KScTe$_{2}$ (#166) by HSE06 -> theoretical band gap 1.60 eV